Computed values

We ran DFT (PBEsol) on tetragonal AuRhMg₂ (P4/mmm) (remark: doubtful: the cell and its end members may not have kept one structure) and found that its energy relative to the composition-weighted average of MgRh and MgAu in their Pm3̄m forms is -47.08 meV atom⁻¹.